First-principles data

Sr2Gd2O5 (P-3m1)
functional: DFT-r2SCAN
D_calc: 6.74 g/cm³
energy above the convex hull of competing phases: 19 meV atom⁻¹
crystal binding energy relative to isolated atoms: 6.24 eV/atom

BaAlF5 (barium pentafluoroaluminate) (P2_1/c)
functional: DFT-r2SCAN
D_calc: 4.54 g/cm³
energy above the convex hull of competing phases: -3 meV atom⁻¹
crystal binding energy relative to isolated atoms: 5.50 eV/atom
experiment: BaAlF5 (α, orthorhombic, P212121): density = 4.53 g/cm³ (powder)